Computed values

compound; symmetry; theory; result
Al2 S6 Zn3; R3, No. 146; SevenNet-l3i5 (machine-learned potential); "cell volume V (hexagonal axes) 703.7 Å³; number of atoms in the cell 33"
hematophanite (Pb4Fe3O8Cl); -; r2SCAN; "cell volume V 237.4 Å³; number of formula units Z 1; volume per atom 14.84 Å³"
B1 Pt1 Rh2 Sc1; P4/mmm, No. 123; LDA; unit cell volume (5 atoms) 67.96 Å³
MnFeCoNi; I-4m2; MEAM (force field); "unit cell volume 92.23 Å³; number of atoms in the cell 8"
CoAs (cobalt arsenide); I4/mmm, No. 139; r²SCAN+rVV10; cell volume (8 atoms) 139.7 Å³
L21 Ni2NbAl; -; HSEsol; unit cell volume (Z = 4) 204.8 Å³
B1 Re6 Rh1; P-6m2, No. 187; r2SCAN; volume of the conventional unit cell (8 atoms) 108.3 Å³
Co2GaAl; Fm-3m; r2SCAN; "unit cell volume 184.0 Å³; number of atoms in the cell 16"
Mo2GaC; R3m; GAM; cell volume (hexagonal axes, 12 atoms) 156.2 Å³
Au2AlBSe4; I-4; PBEsol; "unit cell volume 338.0 Å³; number of formula units Z 2; volume per atom 21.12 Å³"
Ru3Zn; C2/m; r2SCAN; "unit-cell volume (32 atoms) 433.9 Å³; volume per atom 13.56 Å³"
Sr4CaZn; P4/mmm; r²SCAN-L; unit cell volume (Z = 1) 261.3 Å³